First-principles data

PBEsol+DMFT predicts that the V_{Ti}[0] defect (site 2 of 2) in Ti3InS6 (titanium indium sulfide) [P-3m1] (30-atom supercell) (remark: doubtful: differences from other cells or methods may come from unequal k-meshes, smearings or other settings) has a highest long-lived on-site d-electron moment in the paramagnetic (PM) phase of 0.108 μB and a max. instantaneous d moment of 1.481 μB. r²SCAN+rVV10 with HSE06 band edges predicts that P-3m1 MgBe2N2(10-11) on I4/mmm Ba3In2O6(001) has a valence band step from Ba3In2O6 to MgBe2N2 of 1.62 eV and a conduction band step from Ba3In2O6 to MgBe2N2 of 4.93 eV. r²SCAN+U gives MgFeSnF6 (magnesium iron tin fluoride) [C2] a G of 21.8 GPa, a Young's modulus E of 58.5 GPa, a Poisson ratio of 0.34, a ρ of 4.08 g cm⁻³, a bulk modulus B of 59.5 GPa and a universal anisotropy of 1.0. DFT-r2SCAN predicts that Ba3Sr9Al4O16F4 [P422] (remark: signs depend on the cell's orientation) has a piezoelectric coefficient d14 of -0.9 pC/N. r²SCAN+U gives FeOsO4 (iron osmium oxide) [I4_1md] a maximum local magnetic moment of 3.90 μB, a spontaneous magnetization of 0.00 T and a lowest energy among non-FM spin configurations, referenced to FM of -84 meV per magnetic atom. DFT-r2SCAN gives Ca3PdSn3 intermetallic [C2/m] an elastic stiffness C44 of 31.8 GPa, an elastic stiffness C55 of 33.4 GPa, an elastic stiffness C66 of 22.7 GPa, an elastic stiffness C15 of 1.4 GPa, an elastic stiffness C25 of 4.9 GPa and an elastic stiffness C35 of 0.3 GPa. r²SCANh gives SrCu2SiSe4 [I222] a computed VBM–CBM gap of 1.32 eV. r²SCAN+U predicts that SrEuNiO2Br2 [I4mm] has a mean Bader charge on strontium atoms of 1.57 e, a mean Bader charge on europium atoms of 1.60 e, a mean Bader charge on nickel atoms of 1.13 e, a mean Bader charge on oxygen atoms of -1.38 e and a mean Bader charge on bromine atoms of -0.77 e. DFT-PBEsol predicts that Fe2CoNiGe8 (iron cobalt nickel germanide) [Immm] ((010) plane strained biaxially by +0.8%) has a lattice constant a of 6.130 angstrom, a cell parameter along the b axis of 8.038 angstrom, a length of lattice vector c of 8.119 angstrom, a ρ of 6.728 g cm⁻³, an average nearest-neighbor distance of 2.291 angstrom and a minimum first-shell coordination distance d_min of Ni of 2.293 angstrom. DFT-r2SCAN gives Zn2SnO4 (zinc tin oxide) [P4_122] an average volume per atom of 11.6 Å^3/atom. r²SCAN+U predicts that Ra2LaWO6 (radium lanthanum tungsten oxide) [R-3m] has a magnetization M of 0.00 μB/atom. r²SCAN with HSE06 band edges predicts that the V_{O} defect in SrBiO2Br [Cmcm] (remark: further charges may be stable) has a ZPL position for electron capture by a center of charge +2 of 2.18 eV, a reorganization energy for electron capture by the q = +2 defect of 1.14 eV, an avg. phonon energy (e⁻ capture at q = +2) of 28 meV, a Huang–Rhys factor (lower bound) for electron capture in the +2 charge state of 41.2, a classical energy barrier to non-radiative electron capture by the defect in charge state +2 of 0.24 eV and a PL band maximum ħω_max for radiative capture of a CBM electron in charge state +2 of 1.04 eV.